Calculated properties

C10H10AgClN4O4S [No. 18] was studied in r²SCAN+rVV10, where its CB effective mass mn* within the layers equals 4.3 m_0, its electron DOS mass mde equals 12 m_0, its electron effective density of states (Nc) at 300 K equals 1.1e+21 cm⁻³, its splitting between the lowest and second-lowest conduction bands equals 0.00 eV, its mh* equals 13 m_0 and its in-plane hole effective mass equals 9.7 m_0.

Within r2SCAN, CuBe2B [Pnma] is found to have a mean atomic volume of 8 Å³ per atom.

MgHf3Zr4N8 [R-3m] was studied in r2SCAN, where its ρλ along the worst axis equals 13.1 ×10⁻¹⁶ Ω m².

Within r²SCAN+U+rVV10, MoF3 [R-3c] is found to have a heat of formation of -2.8 eV/atom.

Within r2SCAN, KNbSiO5 [No. 15] is found to have a mean atomic volume of 13 Å³ per atom.

Within r2SCAN, LiScOSe [No. 119] is found to have a heat of formation of -2.5 eV/atom.

Free holes in Na2BaSi2O6 [No. 4] was studied in r²SCAN with spin–orbit coupling, where its thermopower at 300 K for a doping level of 1e+18 cm⁻³ equals 705 μV K⁻¹, its thermopower at 300 K for a doping level of 1e+19 cm⁻³ equals 507 μV K⁻¹, its thermopower at 300 K for a doping level of 1e+20 cm⁻³ equals 309 μV K⁻¹ and its thermopower at 300 K for a doping level of 1e+21 cm⁻³ equals 113 μV K⁻¹.

Fe10CoPd [No. 2] was studied in PET-OMat-S (machine-learned potential) (remark: without LO-TO splitting), where its highest optical phonon frequency at Γ equals 306 cm-1.

Within r2SCAN, YMg2Cu2 [No. 139] is found to have an average Bader charge of Y of 1.68 e, an average Bader charge of Mg of 1.35 e and an average Bader charge of Cu of -2.19 e.

Ti4CoAu8Al3 [No. 123] (at a pressure of 8 GPa) was studied in PBEsol, where its magnetic moment equals 0.2 Bohr magnetons per atom.

the TiSnS3 (101) surface [No. 62] (Sn termination above S and S) was studied in r²SCAN+rVV10, where its outward relaxation of surface Sn atoms relative to the slab center equals -0.19 angstrom.

Within r2SCAN, W2MoMn5B2 [No. 127] is found to have a shortest Mn–B distance of 2.12 angstrom, a shortest Mo–Mn distance of 2.50 angstrom and a shortest W–B distance of 2.52 angstrom.

Within r2SCAN, V4CrIr5 [No. 123] is found to have a fractional change in magnetic moment per fractional change in volume of 2.93 and a bulk modulus B of 274 GPa.

Cs2AuPS4 [No. 57] was studied in r2SCAN, where its theoretical bandgap energy equals 2.4 eV.

Within r2SCAN, ZrCrB2 [No. 38] is found to have an imaginary part of the dielectric constant due to interband transitions at 3 eV of 17 and an imaginary part of the dielectric constant due to interband transitions at 5 eV of 12.

CrMn2SnN [No. 123] was studied in r2SCAN, where its mean atomic volume equals 14 Å³ per atom.

Sr3In2N4 [No. 15] was studied in r²SCAN shifted to the HSE06 gap, where its static index of refraction (electronic only) equals 2.47, its high-frequency dielectric constant ε∞ equals 6.12, its refractive index n (λ = 589 nm) equals 2.78, its long-wavelength Δn equals 0.085, its refractive-index anisotropy at 589 nm equals 0.158 and its lowest photon energy with direct absorption coefficient α_dir ≥ 1 μm⁻¹ equals 1.84 eV.

C26H26N2O3S [No. 1] was studied in r²SCAN+rVV10, where its sulfur electric field gradient (Vzz) equals 0.46 ×10²¹ V/m², its S quadrupolar asymmetry parameter ηQ equals 0.96, its size of the S NMR quadrupolar coupling CQ equals 0.766 MHz and its highest S NQR frequency equals 0.438 MHz.

Within HISS, the (10-10) surface of ScS [P63/mmc] (6.1 Å film) is found to have an electronic DOS in a window of about ±0.2 eV centered on the Fermi energy of 0.404 states/eV per atom.

YbCo2Al9 [No. 191] was studied in r2SCAN, where its heat of formation equals -0.4 eV/atom.

In2GaAlSb3As [P1] (-1% biaxial strain in the (001) plane) was studied in PBEsol (remark: doubtful: the gap is so narrow that the bands may be crossed or inverted), where its theoretical bandgap energy equals 0.1 eV.

CaMgIn2 [No. 123] was studied in r2SCAN, where its bare intraband plasma frequency ħω_p equals 6.45 eV, its lowest unscreened intraband plasma energy over electric-field directions equals 4.54 eV, its lowest-energy plasmon equals 11.32 eV, its plasmonic figure of merit −ε′/ε″ at 633 nm equals 1.1, its solar absorptance αs (opaque) equals 27 % and its visible light transmittance of a 10 nm film equals 34 %.

Within r2SCAN, Ni12Ga3Ge [No. 123] is found to have a D(EF) of 0.57 per eV per atom.

MgPt2Si2 [P21/m] was studied in r2SCAN, where its crystallographic density Dx equals 8.91 g/cm^3, its energy relative to competing phases equals 116 meV per atom, its E_coh per atom equals 5.14 eV/atom and its density of states at the Fermi level equals 0.30 per eV per atom.

Within r²SCAN+rVV10 with HSE06 band edges, a monoclinic NbSe3(001) contact on rhombohedral RbNdS2(0001), coincidence cell 2 (remark: this method failed a lab check: a barrier's change between two metals on one substrate; 4f levels left out) is found to have an electron injection barrier of 2.79 eV and a hole injection barrier of 0.282 eV.

Within r2SCAN, Rh5AgGa4 [P4/mmm] is found to have a real part ε1 of the complex permittivity for 633 nm light of 0.10 and an imaginary permittivity ε″ at 633 nm of 17.

Within r2SCAN, CsBe4(BO3)3 [No. 62] (T = 600 K) is found to have a lattice thermal conductivity κL of an individual 100 nm crystallite along the a axis of 2.6 W/m-K, a b-axis κph within one 100 nm crystallite of 2.4 W/m-K and an intragrain lattice thermal conductivity along c for a grain size of 100 nm of 1.9 W/m-K.

KSr2Ta3O10 [No. 123] was studied in r²SCAN shifted to the HSE06 gap, where its static index of refraction (electronic only) equals 1.93, its high-frequency dielectric constant ε∞ equals 3.74, its refractive index n (λ = 589 nm) equals 1.97, its long-wavelength Δn equals 0.053, its refractive-index anisotropy at 589 nm equals 0.052 and its constringence equals 35.

Pd5CuAu6 [Cmmm] was studied in r2SCAN, where its imaginary part of the dielectric constant due to interband transitions at 3 eV equals 9.9 and its imaginary part of the dielectric constant due to interband transitions at 5 eV equals 4.6.

CsNiScF6 [Imma] was studied in r²SCAN+U, where its mean combined spin moment of each Ni atom and the polarization it induces equals 2 μB.

Ni2W4O11Te2 [No. 139] was studied in r2SCAN, where its mean atomic volume equals 16 Å³ per atom.

La2ZnGa [No. 225] was studied in r2SCAN, where its elastic constant C11 equals 75.1 GPa, its elastic constant C12 equals 40.0 GPa and its elastic constant C44 equals 34.1 GPa.